Computed values

We ran AM05 on hcp Re (space group P63/mmc) (+2.4% biaxial strain in the (0001) plane) and found that its resistivity times mean free path, ρλ (along c) is 4.785 10⁻¹⁶ Ω m², its energy relative to the unstrained cell is 36.68 meV/atom and its mean in-plane stress, positive in tension is 16.35 GPa.
We ran r2SCAN on hafnium tin titanium nitride (HfSnTiN3) (space group No. 107) and found that its resistivity times mean free path, ρλ (along c) is 72.61 10⁻¹⁶ Ω m².
When the Ti-Mo-Cu compound TiMoCu2 (space group No. 187) is calculated with r2SCAN, the resistivity times mean free path, ρλ (along c) is 10.40 10⁻¹⁶ Ω m².
We ran revPBE on α-Ti (at p = 12 GPa) and found that its resistivity times mean free path, ρλ (along c) is 8.972 10⁻¹⁶ Ω m².